* O2W [P4_2/mnm, #136]: r2SCAN+U mean Bader basin volume (W) 11.3 Å³, mean Bader basin volume (O) 11.9 Å³
* PrSi [Pnma, #62]: r²SCAN mean Bader basin volume (Pr) 23.4 Å³, mean Bader basin volume (Si) 26.2 Å³
* Cu4PdSr [F-43m, #216]: r²SCAN mean Bader basin volume (Sr) 15.4 Å³, mean Bader basin volume (Pd) 20.6 Å³, mean Bader basin volume (Cu) 14.1 Å³
* Mg5PdCu4 [P4/mmm]: r²SCAN mean Bader basin volume (Mg) 5.8 Å³, mean Bader basin volume (Pd) 26.6 Å³, mean Bader basin volume (Cu) 24.4 Å³
* Ti3Nb2Zn3 [Immm]: r²SCAN mean Bader basin volume (Ti) 12.3 Å³, mean Bader basin volume (Nb) 18.5 Å³, mean Bader basin volume (Zn) 18.5 Å³
* AsPTe2Y4 [P2/m, #10]: r2SCAN+rVV10 mean Bader basin volume (Y) 16.1 Å³, mean Bader basin volume (As) 33.6 Å³, mean Bader basin volume (P) 32.0 Å³, mean Bader basin volume (Te) 39.6 Å³
* In6ScY5 [Immm, #71]: r²SCAN mean Bader basin volume (Y) 18.5 Å³, mean Bader basin volume (Sc) 14.3 Å³, mean Bader basin volume (In) 33.8 Å³
* CuO6PoRa2 [I4/mmm, #139]: r2SCAN+U mean Bader basin volume (Ra) 24.8 Å³, mean Bader basin volume (Cu) 9.6 Å³, mean Bader basin volume (Po) 11.7 Å³, mean Bader basin volume (O) 13.3 Å³
* As3S2SnY6 [C2/m, #12]: r²SCAN mean Bader basin volume (Y) 15.9 Å³, mean Bader basin volume (Sn) 38.7 Å³, mean Bader basin volume (As) 33.4 Å³, mean Bader basin volume (S) 29.9 Å³
* Ir2MgO9Sr3 [P-3m1, #164]: r²SCAN mean Bader basin volume (Sr) 15.9 Å³, mean Bader basin volume (Mg) 4.3 Å³, mean Bader basin volume (Ir) 10.7 Å³, mean Bader basin volume (O) 12.3 Å³
* Ni2Pd6Au3 [P-1]: r²SCAN mean Bader basin volume (Ni) 11.3 Å³, mean Bader basin volume (Pd) 15.1 Å³, mean Bader basin volume (Au) 17.5 Å³
* WMoCr [P3m1]: r²SCAN mean Bader basin volume (W) 16.9 Å³, mean Bader basin volume (Mo) 15.1 Å³, mean Bader basin volume (Cr) 11.1 Å³
* AtAu4Cs5 [I4/m, #87]: r²SCAN mean Bader basin volume (Cs) 42.1 Å³, mean Bader basin volume (Au) 54.7 Å³, mean Bader basin volume (At) 67.3 Å³
* O20P6V3 [C222_1, #20]: r2SCAN+U mean Bader basin volume (V) 8.2 Å³, mean Bader basin volume (P) 2.8 Å³, mean Bader basin volume (O) 16.6 Å³
* Rb3Cu2Cl7 [Ccce]: r2SCAN+U+rVV10 mean Bader basin volume (Rb) 27.1 Å³, mean Bader basin volume (Cu) 10.8 Å³, mean Bader basin volume (Cl) 29.1 Å³
* Ag3BaCd2 [P6/mmm, #191]: r²SCAN mean Bader basin volume (Ba) 28.5 Å³, mean Bader basin volume (Ag) 24.0 Å³, mean Bader basin volume (Cd) 22.0 Å³